First-principles data

Y$_4$Pd$_3$Si in Pmm2 by r2SCAN → energy above the convex hull 21 meV per atom, cohesive energy E$_c$ 5.08 eV atom⁻¹, density of states at the Fermi level 0.66 per eV per atom, bare Sommerfeld coefficient 12.48 mJ/(mol K²), density 6.48 g cm⁻³
Sc$_4$Rh$_3$Pt in R$\bar{3}$m by r2SCAN → energy above the convex hull 16 meV per atom, cohesive energy E$_c$ 5.88 eV atom⁻¹, density of states at the Fermi level 0.54 per eV per atom, bare Sommerfeld coefficient 10.24 mJ/(mol K²), density 8.43 g cm⁻³, SOC-corrected formation energy -1.113 eV atom⁻¹